Computed values

formula	space group	theory	result
SnZn$_2$O$_3$	Cm	SevenNet-l3i5 (machine-learned potential)	unit-cell volume (24 atoms) 349.6 Å³
CaPdO$_3$	Cmcm	MACE-MPA-0 (machine-learned potential)	unit-cell volume (20 atoms) 232.1 Å³
Ta$_2$Al	Cmmm	PBE	unit-cell volume (Z = 10) 516.6 Å³; volume per atom 17.22 Å³
IrSnS4	P2/m	HSE06+D3(BJ)	unit-cell volume (6 atoms) 108.1 Å³